Computed values

1. TlAgMgSe2 (Cmme): r²SCAN+rVV10 shifted to the HSE06 gap long-wavelength refractive index 2.66, electronic contribution to the dielectric constant 7.06, refractive index n (λ = 589 nm) 2.98, optical birefringence (λ → ∞) 0.035, optical birefringence at 589 nm 0.066, absorption threshold for vertical transitions at α = 1 μm⁻¹ 2.11 eV
2. CrZnMg₃₀O₃₂ (#123): r²SCAN+U shifted to the HSE06 gap long-wavelength refractive index 1.71, electronic contribution to the dielectric constant 2.91, refractive index n (λ = 589 nm) 1.73, optical birefringence (λ → ∞) 0.015, optical birefringence at 589 nm 0.021, Abbe's number 54
3. Rb2AgTaS4 (Fddd): r²SCAN+rVV10 shifted to the HSE06 gap long-wavelength refractive index 2.10, electronic contribution to the dielectric constant 4.42, refractive index n (λ = 589 nm) 2.20, optical birefringence (λ → ∞) 0.110, optical birefringence at 589 nm 0.127, Abbe's number 14
4. Ge₃Te₂Se (#12): r²SCAN+rVV10 shifted to the HSE06 gap long-wavelength refractive index 7.72, electronic contribution to the dielectric constant 59.6, refractive index n (λ = 589 nm) 4.32, optical birefringence (λ → ∞) 0.065, optical birefringence at 589 nm 0.385, absorption threshold for vertical transitions at α = 1 μm⁻¹ 0.49 eV
5. MnCaRb₂Cl₆ (#225): r²SCAN+U+rVV10 shifted to the HSE06 gap long-wavelength refractive index 1.67, electronic contribution to the dielectric constant 2.80, refractive index n (λ = 589 nm) 1.70, Abbe's number 46, absorption threshold for vertical transitions at α = 1 μm⁻¹ 6.42 eV, calculated energy difference ΔE (absorption onset minus band gap) 0.71 eV
6. CuFe3(PO4)4 (Pm): r²SCAN+U shifted to the HSE06 gap long-wavelength refractive index 2.15, electronic contribution to the dielectric constant 4.63, refractive index n (λ = 589 nm) 2.06, optical birefringence (λ → ∞) 0.097, optical birefringence at 589 nm 0.657, absorption threshold for vertical transitions at α = 1 μm⁻¹ 1.40 eV
7. EuK₂Br₄ (#55): r²SCAN+rVV10 shifted to the HSE06 gap long-wavelength refractive index 1.65, electronic contribution to the dielectric constant 2.72, refractive index n (λ = 589 nm) 1.68, optical birefringence (λ → ∞) 0.019, optical birefringence at 589 nm 0.026, Abbe's number 31
8. PbNa₄F₆ (#63): r²SCAN shifted to the HSE06 gap long-wavelength refractive index 1.53, electronic contribution to the dielectric constant 2.34, refractive index n (λ = 589 nm) 1.55, optical birefringence (λ → ∞) 0.028, optical birefringence at 589 nm 0.029, Abbe's number 43
9. InAl3Sb4 (P-43m): r²SCAN+rVV10 shifted to the HSE06 gap long-wavelength refractive index 3.24, electronic contribution to the dielectric constant 10.5, refractive index n (λ = 589 nm) 3.92, absorption threshold for vertical transitions at α = 1 μm⁻¹ 1.89 eV, calculated energy difference ΔE (absorption onset minus band gap) 0.39 eV, absorption threshold for vertical transitions at α = 10 μm⁻¹ 2.53 eV
10. C₃₀H₄₀FeN₂S₆ (#2): r²SCAN+rVV10 shifted to the HSE06 gap long-wavelength refractive index 1.89, electronic contribution to the dielectric constant 3.56, refractive index n (λ = 589 nm) 2.00, optical birefringence (λ → ∞) 0.307, optical birefringence at 589 nm 0.541, absorption threshold for vertical transitions at α = 1 μm⁻¹ 1.67 eV
11. Cs2KCrF6 (Fm-3m): r²SCAN+U shifted to the HSE06 gap long-wavelength refractive index 1.51, electronic contribution to the dielectric constant 2.29, refractive index n (λ = 589 nm) 1.52, Abbe's number 84, absorption threshold for vertical transitions at α = 1 μm⁻¹ 8.45 eV, calculated energy difference ΔE (absorption onset minus band gap) 2.50 eV
12. MgGeF₆ (#225): r²SCAN shifted to the HSE06 gap long-wavelength refractive index 1.36, electronic contribution to the dielectric constant 1.84, refractive index n (λ = 589 nm) 1.36, Abbe's number 120, absorption threshold for vertical transitions at α = 1 μm⁻¹ 9.16 eV, calculated energy difference ΔE (absorption onset minus band gap) 0.79 eV
13. Gd₃RbF₁₀ (#186): r²SCAN shifted to the HSE06 gap long-wavelength refractive index 1.52, electronic contribution to the dielectric constant 2.31, refractive index n (λ = 589 nm) 1.53, optical birefringence (λ → ∞) 0.001, optical birefringence at 589 nm 0.001, Abbe's number 110
14. NpCaLiO₅ (#15): r²SCAN shifted to the HSE06 gap long-wavelength refractive index 2.02, electronic contribution to the dielectric constant 4.07, refractive index n (λ = 589 nm) 2.09, optical birefringence (λ → ∞) 0.080, optical birefringence at 589 nm 0.052, Abbe's number 18
15. KBeCmF₆ (#11): r²SCAN shifted to the HSE06 gap long-wavelength refractive index 1.47, electronic contribution to the dielectric constant 2.15, refractive index n (λ = 589 nm) 1.47, optical birefringence (λ → ∞) 0.012, optical birefringence at 589 nm 0.013, Abbe's number 110
16. TaNp₂Na₃N₆ (#12): r²SCAN shifted to the HSE06 gap long-wavelength refractive index 3.63, electronic contribution to the dielectric constant 13.1, refractive index n (λ = 589 nm) 2.62, optical birefringence (λ → ∞) 2.146, optical birefringence at 589 nm 0.528, absorption threshold for vertical transitions at α = 1 μm⁻¹ 0.71 eV
17. CrGeRuO₆ (#102): r²SCAN+U shifted to the HSE06 gap long-wavelength refractive index 2.81, electronic contribution to the dielectric constant 7.91, refractive index n (λ = 589 nm) 2.99, optical birefringence (λ → ∞) 0.144, optical birefringence at 589 nm 0.519, absorption threshold for vertical transitions at α = 1 μm⁻¹ 1.29 eV
18. In₅AgS₈ (#5): r²SCAN+rVV10 shifted to the HSE06 gap long-wavelength refractive index 2.41, electronic contribution to the dielectric constant 5.83, refractive index n (λ = 589 nm) 2.58, optical birefringence (λ → ∞) 0.017, optical birefringence at 589 nm 0.049, absorption threshold for vertical transitions at α = 1 μm⁻¹ 1.77 eV
19. RbEuIrH6 (F-43m): r²SCAN shifted to the HSE06 gap long-wavelength refractive index 1.90, electronic contribution to the dielectric constant 3.60, refractive index n (λ = 589 nm) 1.96, absorption threshold for vertical transitions at α = 1 μm⁻¹ 2.75 eV, calculated energy difference ΔE (absorption onset minus band gap) 0.02 eV, absorption threshold for vertical transitions at α = 10 μm⁻¹ 4.28 eV
20. UCs₂O₂Cl₄ (#12): r²SCAN+rVV10 shifted to the HSE06 gap long-wavelength refractive index 1.72, electronic contribution to the dielectric constant 2.97, refractive index n (λ = 589 nm) 1.75, optical birefringence (λ → ∞) 0.021, optical birefringence at 589 nm 0.037, Abbe's number 34; vs expt.: refractive index = 1.608 (at 589 nm, least principal value)
21. Na4SnSe4 (P-421c): r²SCAN+rVV10 shifted to the HSE06 gap long-wavelength refractive index 2.18, electronic contribution to the dielectric constant 4.76, refractive index n (λ = 589 nm) 2.34, optical birefringence (λ → ∞) 0.003, optical birefringence at 589 nm 0.017, absorption threshold for vertical transitions at α = 1 μm⁻¹ 2.67 eV
22. Sr2CrBr6 (P21/c): r²SCAN+U+rVV10 shifted to the HSE06 gap long-wavelength refractive index 1.85, electronic contribution to the dielectric constant 3.42, refractive index n (λ = 589 nm) 1.89, optical birefringence (λ → ∞) 0.024, optical birefringence at 589 nm 0.029, Abbe's number 31
23. C₁₃H₁₆O₅ (#5): r²SCAN+rVV10 shifted to the HSE06 gap long-wavelength refractive index 1.66, electronic contribution to the dielectric constant 2.74, refractive index n (λ = 589 nm) 1.68, optical birefringence (λ → ∞) 0.093, optical birefringence at 589 nm 0.103, Abbe's number 41
24. Ca₃Si₄ (#176): r²SCAN shifted to the HSE06 gap long-wavelength refractive index 4.26, electronic contribution to the dielectric constant 18.2, refractive index n (λ = 589 nm) 4.23, optical birefringence (λ → ∞) 0.081, optical birefringence at 589 nm 0.127, absorption threshold for vertical transitions at α = 1 μm⁻¹ 0.84 eV